First-principles data

Q: What does HSE give for AuGeBi [C2]?
A: The theoretical Eg^SOC is 0.00 eV.

Q: What does r²SCAN give for SrPdZnSb2 [P4/nmm]?
A: The optical reflectivity R at 450 nm is 48 %, the optical reflectivity R at 550 nm is 38 %, the optical reflectivity R at 633 nm is 41 % and the optical reflectivity R at 650 nm is 43 %.